Simulation summary

r2SCAN meta-GGA predicts that Sb2VZr5 (space group I4/mcm, tetragonal) has an E_above_hull of 6 meV per atom, an E_coh of 5.34 eV atom⁻¹, a DOS(EF) of 0.86 per eV per atom, an unenhanced Sommerfeld coefficient γ of 16.24 mJ/(mol K²), a D_calc of 7.16 g/cm^3 and a heat of formation with spin-orbit effects included of -0.562 eV atom⁻¹. r2SCAN meta-GGA predicts that CaAu8 (space group I4/mmm) has an E_above_hull of 71 meV per atom, an E_coh of 3.50 eV atom⁻¹, a DOS(EF) of 0.33 per eV per atom, an unenhanced Sommerfeld coefficient γ of 7.02 mJ/(mol K²), a D_calc of 16.23 g/cm^3 and a heat of formation with spin-orbit effects included of -0.227 eV atom⁻¹. r2SCAN+rVV10 predicts that CuGaMnTe4 (space group P4122, tetragonal) has an E_above_hull of 87 meV per atom, an E_coh of 3.22 eV atom⁻¹, a DOS(EF) of 0.24 per eV per atom, an unenhanced Sommerfeld coefficient γ of 3.92 mJ/(mol K²), a D_calc of 6.47 g/cm^3 and a heat of formation with spin-orbit effects included of -0.271 eV atom⁻¹. r2SCAN meta-GGA gives Ag3CmF7 (space group Cm) an E_above_hull of 80 meV per atom, an E_coh of 3.95 eV atom⁻¹, a DOS(EF) of 0.52 per eV per atom, an unenhanced Sommerfeld coefficient γ of 1.48 ×10⁻⁴ k_B/K per atom, a D_calc of 6.71 g/cm^3 and a total magnetic moment of 6 μB per formula unit. r2SCAN+rVV10 gives Ba2Bi4In3 (space group Cmce, orthorhombic) an E_above_hull of 24 meV per atom, an E_coh of 3.07 eV atom⁻¹, a DOS(EF) of 0.43 per eV per atom, an unenhanced Sommerfeld coefficient γ of 9.18 mJ/(mol K²), a D_calc of 8.06 g/cm^3 and a heat of formation with spin-orbit effects included of -0.558 eV atom⁻¹. r2SCAN+U gives Ca2MnO6Ru (space group C2/m, monoclinic) an E_above_hull of 24 meV per atom, a DOS(EF) of 0.03 per eV per atom, an unenhanced Sommerfeld coefficient γ of 0.8 mJ/(mol K²) and a D_calc of 4.87 g/cm^3. r2SCAN meta-GGA predicts that AgRhZn2 (space group P4/mmm, tetragonal) has an E_above_hull of 41 meV per atom, an E_coh of 3.09 eV atom⁻¹, a DOS(EF) of 0.20 per eV per atom, an unenhanced Sommerfeld coefficient γ of 1.92 mJ/(mol K²) and a D_calc of 9.97 g/cm^3. r2SCAN meta-GGA predicts that BiGa3In2 (space group C2/m, monoclinic) has an E_above_hull of 112 meV per atom, an E_coh of 2.52 eV atom⁻¹, a DOS(EF) of 0.38 per eV per atom, an unenhanced Sommerfeld coefficient γ of 5.34 mJ/(mol K²), a D_calc of 7.00 g/cm^3 and a heat of formation with spin-orbit effects included of 0.087 eV atom⁻¹.